Calculated properties

r2SCAN+rVV10 gives BeO(10-10) (P6<sub>3</sub>mc) on top of BiVO<sub>4</sub>(11-1) (C2/c) a work per unit area to separate the interface into two free surfaces of 0.617 J/m2, a minimum distance across the interface d<sub>min</sub> of 1.68 Å and an interface dipole of 0.895 eV.
r2SCAN+rVV10 gives BaNiF<sub>6</sub>(11-20) (R-3m) on top of CsCuO(110) (Cmcm) a work per unit area to separate the interface into two free surfaces of 0.91 J/m2, a minimum distance across the interface d<sub>min</sub> of 2.80 Å and an interface dipole of 5.02 eV.
r2SCAN+rVV10 predicts that P-3m1 SrMg2Bi2(10-11) on I-42d CuGaTe2(103) has a work per unit area to separate the interface into two free surfaces of 0.54 J/m2, a minimum distance across the interface d<sub>min</sub> of 2.71 Å and an interface dipole of -1.66 eV.
r2SCAN+rVV10 gives P-4m2 Ga2AsP(100) [zincblende (110)] on Amm2 BaTiO3(100), fit 4 a work per unit area to separate the interface into two free surfaces of 0.753 J/m2, a minimum distance across the interface d<sub>min</sub> of 1.93 Å and an interface dipole of 1.04 eV.